## kyawthuite (BiSbO<sub>4</sub>)
r2SCAN+D4 results
magnetic moment per formula unit: 0.00 μB

## KFeSiO4 in P63
r2SCAN+U results
magnetic moment per formula unit: 0.00 μB

## Rb2U2SnTe6 in C2/m
r2SCAN+rVV10 results
magnetic moment per formula unit: 0.00 μB

## La<sub>4</sub>GeSe<sub>3</sub> in Pm-3m, #221
r2SCAN+rVV10 results
magnetic moment per formula unit: 0.00 μB

## LiGaGe2N4 in I-4
r2SCAN+rVV10 results
magnetic moment per formula unit: 0.00 μB

## NiO in P6<sub>3</sub>/mmc, #194
PBEsol results
magnetic moment per formula unit: 0.00 μB

## Pd<sub>2</sub>Se in I4/mmm, #139
r2SCAN results
magnetic moment per formula unit: 0.00 μB

## AlInO<sub>2</sub> in Pna2<sub>1</sub>, #33
r2SCAN+rVV10 results
magnetic moment per formula unit: 0.00 μB

## IrAu3Be2 in P4/mmm
r2SCAN results
magnetic moment per formula unit: 0.00 μB

## PtCoBaAs<sub>2</sub> in I-4m2, #119
PW91 results
remark: not the ground state
magnetic moment per formula unit: 1.35 μB

## Ti<sub>2</sub>Co<sub>3</sub>Si in P-3m1, #164
MS1 results
remark: another spin order may be lower
magnetic moment per formula unit: 3.0 μB

## rock-salt YSb in Fm-3m
r2SCAN+rVV10 results
magnetic moment per formula unit: 0.00 μB